{"formula": "V7W2Mo2", "sg": "#12", "xc": "DFT-r2SCAN", "average QTAIM atomic volume of V [Å3]": 11.4, "average QTAIM atomic volume of W [Å3]": 20.0, "average QTAIM atomic volume of Mo [Å3]": 18.0}
{"formula": "Hg2(H4TeO6)(H6TeO6)·2H2O", "sg": "#2", "xc": "r²SCAN+rVV10", "average QTAIM atomic volume of Hg [Å3]": 26.5, "average QTAIM atomic volume of H [Å3]": 1.9, "average QTAIM atomic volume of Te [Å3]": 8.5, "average QTAIM atomic volume of O [Å3]": 16.4}
{"formula": "Y2Cu3AgGe4", "sg": "P-4m2", "xc": "DFT-r2SCAN", "average QTAIM atomic volume of Y [Å3]": 16.0, "average QTAIM atomic volume of Cu [Å3]": 14.9, "average QTAIM atomic volume of Ag [Å3]": 19.0, "average QTAIM atomic volume of Ge [Å3]": 19.8}
{"formula": "CaLaFeVO6", "sg": "Pc", "xc": "r²SCAN+U", "average QTAIM atomic volume of Ca [Å3]": 11.5, "average QTAIM atomic volume of La [Å3]": 17.0, "average QTAIM atomic volume of Fe [Å3]": 7.3, "average QTAIM atomic volume of V [Å3]": 6.7, "average QTAIM atomic volume of O [Å3]": 12.1}
{"formula": "C24H40O6", "sg": "#2", "xc": "r²SCAN+rVV10", "average QTAIM atomic volume of C [Å3]": 8.0, "average QTAIM atomic volume of H [Å3]": 6.5, "average QTAIM atomic volume of O [Å3]": 15.3}
{"formula": "Co2VSe4", "sg": "#12", "xc": "DFT-r2SCAN", "average QTAIM atomic volume of Co [Å3]": 10.7, "average QTAIM atomic volume of V [Å3]": 10.3, "average QTAIM atomic volume of Se [Å3]": 22.8}
{"formula": "Ta4Ir5Zn", "sg": "P4/mmm", "xc": "DFT-r2SCAN", "average QTAIM atomic volume of Ta [Å3]": 12.6, "average QTAIM atomic volume of Ir [Å3]": 18.7, "average QTAIM atomic volume of Zn [Å3]": 10.1}
{"formula": "InCrO4Cl", "sg": "#12", "xc": "DFT-r2SCAN", "average QTAIM atomic volume of In [Å3]": 12.3, "average QTAIM atomic volume of Cr [Å3]": 7.3, "average QTAIM atomic volume of Cl [Å3]": 29.8, "average QTAIM atomic volume of O [Å3]": 17.2}
{"formula": "Cu6Zn2Si", "sg": "C2/m", "xc": "DFT-r2SCAN", "average QTAIM atomic volume of Cu [Å3]": 11.8, "average QTAIM atomic volume of Zn [Å3]": 11.7, "average QTAIM atomic volume of Si [Å3]": 13.7}
{"formula": "NiPd3Al4", "sg": "#123", "xc": "DFT-r2SCAN", "average QTAIM atomic volume of Ni [Å3]": 18.1, "average QTAIM atomic volume of Pd [Å3]": 21.5, "average QTAIM atomic volume of Al [Å3]": 6.5}
{"formula": "Sc3Mg2Pd", "sg": "Cmmm", "xc": "DFT-r2SCAN", "average QTAIM atomic volume of Sc [Å3]": 15.2, "average QTAIM atomic volume of Mg [Å3]": 22.2, "average QTAIM atomic volume of Pd [Å3]": 38.4}
{"formula": "Sr6AgZn2", "sg": "C2/m", "xc": "DFT-r2SCAN", "average QTAIM atomic volume of Sr [Å3]": 32.3, "average QTAIM atomic volume of Ag [Å3]": 59.1, "average QTAIM atomic volume of Zn [Å3]": 48.8}
{"formula": "ZrTi2Sb", "sg": "#63", "xc": "DFT-r2SCAN", "average QTAIM atomic volume of Zr [Å3]": 17.6, "average QTAIM atomic volume of Ti [Å3]": 15.7, "average QTAIM atomic volume of Sb [Å3]": 30.9}
{"formula": "La2PtP", "sg": "R-3m", "xc": "r²SCAN+rVV10", "average QTAIM atomic volume of La [Å3]": 22.1, "average QTAIM atomic volume of Pt [Å3]": 32.8, "average QTAIM atomic volume of P [Å3]": 31.5}
{"formula": "C", "sg": "Fmmm", "xc": "r²SCAN+rVV10", "average QTAIM atomic volume of C [Å3]": 8.8}
{"formula": "Ta2Ni9Au", "sg": "P4/mmm", "xc": "DFT-r2SCAN", "average QTAIM atomic volume of Ta [Å3]": 12.3, "average QTAIM atomic volume of Ni [Å3]": 11.5, "average QTAIM atomic volume of Au [Å3]": 17.1}
{"formula": "Ag2NiF5", "sg": "#55", "xc": "r²SCAN+U", "average QTAIM atomic volume of Ag [Å3]": 15.1, "average QTAIM atomic volume of Ni [Å3]": 8.8, "average QTAIM atomic volume of F [Å3]": 11.5}
{"formula": "HoPdSn", "sg": "Pnma", "xc": "DFT-r2SCAN", "average QTAIM atomic volume of Ho [Å3]": 17.0, "average QTAIM atomic volume of Pd [Å3]": 23.6, "average QTAIM atomic volume of Sn [Å3]": 24.5}
{"formula": "TaRhGe", "sg": "#216", "xc": "DFT-r2SCAN", "average QTAIM atomic volume of Ta [Å3]": 14.8, "average QTAIM atomic volume of Rh [Å3]": 19.7, "average QTAIM atomic volume of Ge [Å3]": 17.8}
{"formula": "Rb3NiF7", "sg": "#127", "xc": "r²SCAN+U", "average QTAIM atomic volume of Rb [Å3]": 24.9, "average QTAIM atomic volume of Ni [Å3]": 6.0, "average QTAIM atomic volume of F [Å3]": 14.7}
{"formula": "MnSnO3", "sg": "#15", "xc": "r²SCAN+U", "average QTAIM atomic volume of Mn [Å3]": 11.0, "average QTAIM atomic volume of Sn [Å3]": 10.3, "average QTAIM atomic volume of O [Å3]": 15.0}
{"formula": "MnNi2Pt9", "sg": "#123", "xc": "DFT-r2SCAN", "average QTAIM atomic volume of Mn [Å3]": 9.4, "average QTAIM atomic volume of Ni [Å3]": 9.9, "average QTAIM atomic volume of Pt [Å3]": 16.1}
{"formula": "Cs4TlI5", "sg": "#79", "xc": "r²SCAN+rVV10", "average QTAIM atomic volume of Cs [Å3]": 41.9, "average QTAIM atomic volume of Tl [Å3]": 37.5, "average QTAIM atomic volume of I [Å3]": 61.5}
{"formula": "Ca2Pt2Ag", "sg": "Immm", "xc": "DFT-r2SCAN", "average QTAIM atomic volume of Ca [Å3]": 13.7, "average QTAIM atomic volume of Pt [Å3]": 28.5, "average QTAIM atomic volume of Ag [Å3]": 23.5}